## BaAg₂Si₂ (#139), +2% equibiaxial strain in (110)
hybrid DFT (HSE06) results
mean atomic volume: 22 Å³/atom